| Compound | Space group | Theory | Result |
|---|---|---|---|
| Hf3S8V | C2/m, monoclinic | r2SCAN+rVV10 | V–S nearest-neighbor distance 2.42 Å; Hf–S nearest-neighbor distance 2.52 Å |
| Ag5Au6Ge | Immm, orthorhombic | r²SCAN | Ag–Au nearest-neighbor distance 2.87 Å; Au–Ge nearest-neighbor distance 2.87 Å; shortest Ag–Ag distance 2.90 Å |
| PdPtZnZr | F-43m, cubic | r²SCAN | Pd–Zn nearest-neighbor distance 2.77 Å; Zr–Pd nearest-neighbor distance 2.77 Å; Zr–Pt nearest-neighbor distance 2.77 Å |
| Ge4LaRh2Y | Immm, orthorhombic | r²SCAN | Rh–Ge nearest-neighbor distance 2.46 Å; Y–Ge nearest-neighbor distance 2.98 Å; La–Rh nearest-neighbor distance 3.25 Å |
| Cs3O3Ru | Cmcm, orthorhombic | r2SCAN+rVV10 | Ru–O nearest-neighbor distance 1.80 Å; Cs–O nearest-neighbor distance 2.94 Å |
| F9Fe10O11 | P1, triclinic | r2SCAN+U | Fe–O nearest-neighbor distance 1.85 Å; Fe–F nearest-neighbor distance 2.02 Å |
| CaClMnO2 | C2/m, monoclinic | r2SCAN+U | Mn–O nearest-neighbor distance 1.87 Å; Ca–O nearest-neighbor distance 2.29 Å; Ca–Cl nearest-neighbor distance 2.84 Å |
| Rb3AgCr2O8 | P-3m1 | r²SCAN | Cr–O nearest-neighbor distance 1.62 Å; Ag–O nearest-neighbor distance 2.43 Å; Rb–O nearest-neighbor distance 2.78 Å |